Ta2Ru4ZnSn (R-3m) was studied in HSE06, harmonic, where its vibrational entropy at 298 K by HSE06 equals 240.8 J/(mol K), its ratio of the lowest phonon gap's upper edge to its lower (1 if there is no gap) by HSE06 equals 1, its highest phonon at Γ without the LO shift by HSE06 equals 249 cm⁻¹, its most imaginary phonon (negative, or 0 if there is none) by HSE06 equals 0 cm⁻¹, its lowest optical phonon at Γ (negative if imaginary) by HSE06 equals 116 cm⁻¹ and its mean phonon frequency by HSE06 equals 182 cm⁻¹. Within r2SCAN meta-GGA, ScNiCuZn (F-43m) is found to have an energy above hull of 66 meV/atom, a cohesive energy of 3.83 eV/atom, a states at Fermi level of 0.54 per eV per atom, an unenhanced Sommerfeld coefficient of 5.04 mJ/(mol K²) and a density of 6.95 g/cm³. Within PBEsol+DMFT, NbW5 (C2/m) is found to have an electronic heat capacity coefficient γ of 5.970 mJ/(mol K²). TiPd5Al (P4/mmm) was studied in r2SCAN meta-GGA, where its energy above hull equals 48 meV/atom, its cohesive energy equals 4.79 eV/atom, its states at Fermi level equals 0.20 per eV per atom, its unenhanced Sommerfeld coefficient equals 3.29 mJ/(mol K²) and its density equals 9.41 g/cm³. Within r2SCAN meta-GGA, Mn2Pt5Sn (Pbam) is found to have an energy above hull of 9 meV/atom, a cohesive energy of 5.36 eV/atom, a states at Fermi level of 0.16 per eV per atom, an unenhanced Sommerfeld coefficient of 3.12 mJ/(mol K²), a density of 15.94 g/cm³ and a formation energy with spin-orbit coupling of -0.557 eV/atom. Within r2SCAN, harmonic, at constant volume, Zr3BiO (Cmcm) is found to have a harmonic heat capacity at 298 K by r2SCAN of 116.5 J/(mol K). Ca3Ga4O9 (Cmm2) was studied in r2SCAN meta-GGA, where its isochoric heat capacity (50 K) equals 48 J/(mol K), its isochoric heat capacity (100 K) equals 134 J/(mol K), its isochoric heat capacity (200 K) equals 246 J/(mol K), its isochoric heat capacity (298 K) equals 307 J/(mol K), its isochoric heat capacity (600 K) equals 370 J/(mol K) and its isochoric heat capacity (1000 K) equals 387 J/(mol K). Ni5PtZn6 (Cmmm) was studied in r2SCAN meta-GGA, where its energy above hull equals 9 meV/atom, its cohesive energy equals 3.46 eV/atom, its states at Fermi level equals 0.26 per eV per atom, its unenhanced Sommerfeld coefficient equals 7.4 mJ/(mol K²), its density equals 10.12 g/cm³ and its formation energy with spin-orbit coupling equals -0.307 eV/atom. MgNiCu2 (I4/mmm) was studied in r2SCAN meta-GGA, where its energy above hull equals 99 meV/atom, its cohesive energy equals 3.55 eV/atom, its states at Fermi level equals 0.40 per eV per atom, its unenhanced Sommerfeld coefficient equals 3.76 mJ/(mol K²) and its density equals 6.99 g/cm³. Within r2SCAN+rVV10, La2AlSiBr2 (P3m1) is found to have an energy above hull of 0.0 meV/atom, a cohesive energy of 4.78 eV/atom, a states at Fermi level of 0.23 per eV per atom, an unenhanced Sommerfeld coefficient of 3.30 mJ/(mol K²) and a density of 4.77 g/cm³. Sc3MgCo (P21/m) was studied in r2SCAN meta-GGA, where its energy above hull equals 136 meV/atom, its cohesive energy equals 3.75 eV/atom, its states at Fermi level equals 0.74 per eV per atom, its unenhanced Sommerfeld coefficient equals 8.70 mJ/(mol K²) and its density equals 3.36 g/cm³. CuTeSeCl (P21/c) was studied in r2SCAN+rVV10, where its isochoric heat capacity (50 K) equals 40.0 J/(mol K), its isochoric heat capacity (100 K) equals 71.6 J/(mol K), its isochoric heat capacity (200 K) equals 90.8 J/(mol K), its isochoric heat capacity (298 K) equals 95.6 J/(mol K), its isochoric heat capacity (600 K) equals 98.8 J/(mol K) and its isochoric heat capacity (1000 K) equals 99.2 J/(mol K).